First-principles data

LaNi<sub>4</sub>Sn (Cmmm, No. 65) was studied in PBEsol, where its conventional cell volume (12 atoms) equals 186.1 Å³ and its volume per atom equals 15.51 Å³.
Within r2SCAN, TiIr (Pm-3m) is found to have a conventional cell volume of 30.00 Å³ and a number of atoms in the cell of 2.
BaMgIn<sub>3</sub> (I-4m2, No. 119) was studied in PET-OMAD-S (machine-learned potential), where its unit cell volume equals 285.5 Å³ and its number of atoms in the cell equals 10.
Within r2SCAN, CsCo<sub>2</sub>P<sub>2</sub> (I4/mmm, No. 139) is found to have a cell volume V (Z = 2) of 198.1 Å³ and a volume per atom of 19.81 Å³.